Simulation summary

crystal	symmetry	case	experimental value	functional	remark	result
Mn(CO3)2	P21/c	-	-	r²SCAN+U	-	spin splitting between the valence band edges 0.04 eV; energy separation between the spin-up and spin-down conduction band minima 0.72 eV
AgIn₆Sn₂	C2/m	-	-	r²SCAN	-	resistivity × MFP, worst axis 17.5 ×10⁻¹⁶ Ω m²
EuSnI4	C2/m	-	-	HSE06	-	calculated Eg (direct) 2.49 eV
C₂₈H₂₈Cl₆Fe₂N₄O₂S₂	P-1	-	-	r²SCAN+rVV10	-	C–Cl nearest-neighbor distance 1.77 Å; Fe–C nearest-neighbor distance 2.01 Å
Y2Ni2Ga	Immm	(100) surface, 6.2 Å film	-	HSE12s	-	WF 3.40 eV
A15 V3Ir	Pm-3n	-	Debye temperature = 460 K (A15)	B3LYP	-	Debye temperature 503 K
Ca₃C₃Se	P1	at 300 K	-	r²SCAN	-	third-order anharmonic force in classically sampled thermal configurations as a percent of the harmonic force 16; four-phonon share of heat-carrying phonon scattering in per cent 13; percentage of κ_lat carried by phonon coherences 8
C₅H₈Te₃	C2/c	at 4 GPa	-	r²SCAN+rVV10	-	electron band mass 0.45 m0
SrRh2P2	I4/mmm	-	-	r²SCAN	-	median phonon energy weighted by contribution to the resistivity at 77 K 9.8 meV
NbV0.25P0.75O5	Pnma	random alloy	-	HSE06	-	calculated band gap with SOC 3.82 eV; calculated Eg (direct) 3.85 eV; calculated band-gap bowing -1.03 eV
Y₃CuGa₁₂	P4/mmm	-	-	r²SCAN	-	resistivity × MFP, worst axis 24.6 ×10⁻¹⁶ Ω m²
wurtzite InP	P63mc	V on In's site	-	HSE06	-	acceptor ionization energy (0/1-) 1.46 eV; (0/1-) thermodynamic transition level below the conduction band edge 0.02 eV
Ra₂SrPuO₆	P2₁/c	-	-	r²SCAN shifted to the HSE06 gap	-	refractive index in the long-wavelength limit 1.99; high-frequency dielectric constant ε∞ 3.95; real refractive index (589 nm) 2.03; long-wavelength birefringence 0.021; birefringence Δn at 589 nm 0.030; reciprocal dispersive power 27
Al₂AsSb	R3m	-	-	PBEsol	doubtful	static dielectric constant κ 12.8
La₄Ag₂AuIn	R-3m	-	-	r²SCAN	metallic, and in good metals electrons carry most of the heat	ratio of bulk modulus to shear modulus 3.81; longitudinal elastic wave velocity (vl) 3.13 km/s; transverse sound velocity 1.38 km/s; average sound velocity 1.56 km/s; Debye temperature 152 K; minimum lattice thermal conductivity κ_min 0.35 W/mK
RhPdZnGa	P4mm	-	-	r²SCAN	-	Rh 4d projected DOS at the Fermi level (states/eV per Rh atom) 0.46; Pd 4d projected DOS at the Fermi level (states/eV per Pd atom) 0.19; Zn 3d projected DOS at the Fermi level (states/eV per Zn atom) 0.008; Ga 4s projected DOS at the Fermi level (states/eV per Ga atom) 0.035; Ga 4p projected DOS at the Fermi level (states/eV per Ga atom) 0.28